{"formula": "orthorhombic zirconium aluminum selenide (Zr6AlSe2)", "sg": "Pnnm", "xc": "r2SCAN", "Zr 4d PDOS per atom integrated over occupied states": 3.1, "occupied Zr 4d band centre relative to EF [eV]": -1.61, "Al 3p PDOS per atom integrated over occupied states": 2.4, "occupied Al 3p band centre relative to EF [eV]": -1.90, "Se 4p PDOS per atom integrated over occupied states": 4.4, "occupied Se 4p band centre relative to EF [eV]": -5.38}
{"formula": "monoclinic hafnium titanium aluminum nitride (Hf2Ti4Al3N3)", "sg": "C2/c", "xc": "r2SCAN", "Hf 5d PDOS per atom integrated over occupied states": 2.8, "occupied Hf 5d band centre relative to EF [eV]": -2.82, "Ti 3d PDOS per atom integrated over occupied states": 2.7, "occupied Ti 3d band centre relative to EF [eV]": -2.53, "Al 3p PDOS per atom integrated over occupied states": 2.4, "occupied Al 3p band centre relative to EF [eV]": -3.18}
{"formula": "Ba6N3Te", "sg": "P21/m", "xc": "r²SCAN+rVV10", "Te 5p PDOS per atom integrated over occupied states": 5.3, "occupied Te 5p band centre relative to EF [eV]": -2.84}
{"formula": "tetragonal strontium iron palladium phosphide (SrFePdP)", "sg": "P4/nmm", "xc": "r2SCAN", "Fe 3d PDOS per atom integrated over occupied states": 6.8, "occupied Fe 3d band centre relative to EF [eV]": -2.93, "Pd 4d PDOS per atom integrated over occupied states": 9.5, "occupied Pd 4d band centre relative to EF [eV]": -2.28, "P 3p PDOS per atom integrated over occupied states": 4.3, "occupied P 3p band centre relative to EF [eV]": -3.95}
{"formula": "rhombohedral intermetallic La2Fe3Ni", "sg": "R-3m", "xc": "r2SCAN", "La 5d PDOS per atom integrated over occupied states": 2.7, "occupied La 5d band centre relative to EF [eV]": -2.16, "La 4f PDOS per atom integrated over occupied states": 0.2, "occupied La 4f band centre relative to EF [eV]": -1.43, "Ni 3d PDOS per atom integrated over occupied states": 8.8, "occupied Ni 3d band centre relative to EF [eV]": -1.85}
{"formula": "NaV(NH3)O3", "sg": "P63", "xc": "r2SCAN", "V 3d PDOS per atom integrated over occupied states": 3.0, "band center ε_3d − E_VBM of occupied V states [eV]": -2.42, "O 2p PDOS per atom integrated over occupied states": 4.8, "band center ε_2p − E_VBM of occupied O states [eV]": -1.50, "N 2p PDOS per atom integrated over occupied states": 4.3, "band center ε_2p − E_VBM of occupied N states [eV]": -4.92}
{"formula": "monoclinic strontium calcium manganese oxide (Sr6CaMn4O13)", "sg": "P21", "xc": "r²SCAN+U", "Mn 3d PDOS per atom integrated over occupied states": 5.0, "band center ε_3d − E_VBM of occupied Mn states [eV]": -3.37, "O 2p PDOS per atom integrated over occupied states": 5.2, "band center ε_2p − E_VBM of occupied O states [eV]": -2.35}
{"formula": "tetragonal Ge1 Ni5 Se2", "sg": "I4/mmm", "xc": "r²SCAN+rVV10", "Se 4p PDOS per atom integrated over occupied states": 4.4, "occupied Se 4p band centre relative to EF [eV]": -4.23}
{"formula": "tetragonal intermetallic CaYSc2", "sg": "P4mm", "xc": "r2SCAN", "Y 4d PDOS per atom integrated over occupied states": 2.2, "occupied Y 4d band centre relative to EF [eV]": -1.08, "Sc 3d PDOS per atom integrated over occupied states": 1.8, "occupied Sc 3d band centre relative to EF [eV]": -0.96}
{"formula": "LiBaAlAs2", "sg": "C2/m", "xc": "r2SCAN", "Ba 5p PDOS per atom integrated over occupied states": 6.0, "band center ε_5p − E_VBM of occupied Ba states [eV]": -13.58, "Al 3p PDOS per atom integrated over occupied states": 1.9, "As 4s PDOS per atom integrated over occupied states": 1.6, "band center ε_4s − E_VBM of occupied As states [eV]": -10.21, "As 4p PDOS per atom integrated over occupied states": 4.5}
{"formula": "Mg2ICl3", "sg": "P-3m1", "xc": "r²SCAN+rVV10", "I 5p PDOS per atom integrated over occupied states": 5.6, "band center ε_5p − E_VBM of occupied I states [eV]": -0.61, "Cl 3p PDOS per atom integrated over occupied states": 5.7, "band center ε_3p − E_VBM of occupied Cl states [eV]": -2.38}
{"formula": "CoIr", "sg": "P2/m", "xc": "r2SCAN", "Co 3d PDOS per atom integrated over occupied states": 7.6, "occupied Co 3d band centre relative to EF [eV]": -2.89, "Ir 5d PDOS per atom integrated over occupied states": 8.0, "occupied Ir 5d band centre relative to EF [eV]": -3.65}
{"formula": "RbTlB2Br8", "sg": "R-3", "xc": "r²SCAN+rVV10", "Rb 4p PDOS per atom integrated over occupied states": 6.0, "band center ε_4p − E_VBM of occupied Rb states [eV]": -9.48, "Tl 6s PDOS per atom integrated over occupied states": 2.0, "band center ε_6s − E_VBM of occupied Tl states [eV]": -3.06, "Tl 6p PDOS per atom integrated over occupied states": 0.7, "B 2p PDOS per atom integrated over occupied states": 2.2}
{"formula": "Zr4AuGa", "sg": "P4/mcc", "xc": "r2SCAN", "Ga 4p PDOS per atom integrated over occupied states": 2.5, "occupied Ga 4p band centre relative to EF [eV]": -2.10}
{"formula": "tetragonal intermetallic Sr2PdIn8", "sg": "P4/mmm", "xc": "r2SCAN", "Pd 4d PDOS per atom integrated over occupied states": 9.3, "occupied Pd 4d band centre relative to EF [eV]": -3.47, "In 5s PDOS per atom integrated over occupied states": 1.3, "occupied In 5s band centre relative to EF [eV]": -5.18, "In 5p PDOS per atom integrated over occupied states": 2.0, "occupied In 5p band centre relative to EF [eV]": -2.65}
{"formula": "orthorhombic intermetallic LaZn2Al", "sg": "Amm2", "xc": "r2SCAN", "Al 3p PDOS per atom integrated over occupied states": 2.6, "occupied Al 3p band centre relative to EF [eV]": -2.54}
{"formula": "monoclinic yttrium iridium indium germanide (Y4Ir2InGe4)", "sg": "C2/m", "xc": "r2SCAN", "Y 4d PDOS per atom integrated over occupied states": 2.1, "occupied Y 4d band centre relative to EF [eV]": -2.59, "Ir 5d PDOS per atom integrated over occupied states": 8.1, "occupied Ir 5d band centre relative to EF [eV]": -3.13, "In 5s PDOS per atom integrated over occupied states": 1.1, "occupied In 5s band centre relative to EF [eV]": -6.09}
{"formula": "triclinic silver palladium gold fluoride (AgPd2AuF8)", "sg": "P-1", "xc": "r²SCAN+rVV10", "F 2p PDOS per atom integrated over occupied states": 5.6, "band center ε_2p − E_VBM of occupied F states [eV]": -4.74}
{"formula": "orthorhombic intermetallic Zr6TaIn5", "sg": "Cmmm", "xc": "r2SCAN", "In 5p PDOS per atom integrated over occupied states": 2.3, "occupied In 5p band centre relative to EF [eV]": -2.56}
{"formula": "Ca2AgGa3Al4", "sg": "P-4m2", "xc": "r2SCAN", "Ag 4d PDOS per atom integrated over occupied states": 9.7, "occupied Ag 4d band centre relative to EF [eV]": -5.69, "Ga 4s PDOS per atom integrated over occupied states": 1.1, "occupied Ga 4s band centre relative to EF [eV]": -7.04, "Ga 4p PDOS per atom integrated over occupied states": 2.7, "occupied Ga 4p band centre relative to EF [eV]": -3.15}
{"formula": "Hf3Zr3IrSb2", "sg": "P-62m", "xc": "r2SCAN", "Sb 5s PDOS per atom integrated over occupied states": 1.4, "occupied Sb 5s band centre relative to EF [eV]": -10.33, "Sb 5p PDOS per atom integrated over occupied states": 3.6, "occupied Sb 5p band centre relative to EF [eV]": -3.71}
{"formula": "monoclinic intermetallic MnNi6Zn3", "sg": "P21/m", "xc": "r2SCAN", "Mn 3d PDOS per atom integrated over occupied states": 5.7, "occupied Mn 3d band centre relative to EF [eV]": -2.71, "Ni 3d PDOS per atom integrated over occupied states": 9.0, "occupied Ni 3d band centre relative to EF [eV]": -1.88, "Zn 3d PDOS per atom integrated over occupied states": 10, "occupied Zn 3d band centre relative to EF [eV]": -7.43}
{"formula": "Sr3EuIrO6", "sg": "R-3c", "xc": "r2SCAN", "O 2p PDOS per atom integrated over occupied states": 5.1, "band center ε_2p − E_VBM of occupied O states [eV]": -3.49}
{"formula": "orthorhombic intermetallic YNiSn", "sg": "Pnma", "xc": "r2SCAN", "Sn 5p PDOS per atom integrated over occupied states": 3.2, "occupied Sn 5p band centre relative to EF [eV]": -2.68}
{"formula": "Zr3NiRu2Ga3", "sg": "P-62m", "xc": "r2SCAN", "Ga 4s PDOS per atom integrated over occupied states": 1.1, "occupied Ga 4s band centre relative to EF [eV]": -6.80, "Ga 4p PDOS per atom integrated over occupied states": 2.3, "occupied Ga 4p band centre relative to EF [eV]": -2.90}
{"formula": "tetragonal intermetallic Pd5Ag2Sn", "sg": "I4/mmm", "xc": "r2SCAN", "Sn 5p PDOS per atom integrated over occupied states": 2.4, "occupied Sn 5p band centre relative to EF [eV]": -4.24}
{"formula": "monoclinic cesium uranium plutonium selenide (Cs3UPu2Se6)", "sg": "C2/m", "xc": "r²SCAN+rVV10", "Pu 5f PDOS per atom integrated over occupied states": 5.3, "band center ε_5f − E_VBM of occupied Pu states [eV]": -1.15, "Se 4p PDOS per atom integrated over occupied states": 4.7, "band center ε_4p − E_VBM of occupied Se states [eV]": -3.05}
{"formula": "orthorhombic intermetallic NiPt2Zn", "sg": "Pmmm", "xc": "r2SCAN", "Ni 3d PDOS per atom integrated over occupied states": 8.7, "occupied Ni 3d band centre relative to EF [eV]": -2.05, "Pt 5d PDOS per atom integrated over occupied states": 9.2, "occupied Pt 5d band centre relative to EF [eV]": -3.43, "Zn 3d PDOS per atom integrated over occupied states": 10, "occupied Zn 3d band centre relative to EF [eV]": -7.31}
{"formula": "orthorhombic Ce1 N5 Si3", "sg": "P212121", "xc": "r2SCAN", "N 2p PDOS per atom integrated over occupied states": 4.5, "band center ε_2p − E_VBM of occupied N states [eV]": -4.85}
{"formula": "tetragonal francium magnesium hydride (Fr3MgH5)", "sg": "I4/mcm", "xc": "r²SCAN+rVV10", "H 1s PDOS per atom integrated over occupied states": 1.6, "band center ε_1s − E_VBM of occupied H states [eV]": -1.94}
{"formula": "orthorhombic intermetallic BaNiIn2", "sg": "Cmcm", "xc": "r2SCAN", "In 5p PDOS per atom integrated over occupied states": 2.5, "occupied In 5p band centre relative to EF [eV]": -2.48}
{"formula": "monoclinic C3 Cs1 Mn1 N3 S3", "sg": "P21/c", "xc": "r2SCAN", "Cs 5p PDOS per atom integrated over occupied states": 6.0, "band center ε_5p − E_VBM of occupied Cs states [eV]": -8.10, "Mn 3d PDOS per atom integrated over occupied states": 5.2, "band center ε_3d − E_VBM of occupied Mn states [eV]": -2.30, "C 2p PDOS per atom integrated over occupied states": 2.1, "band center ε_2p − E_VBM of occupied C states [eV]": -4.96}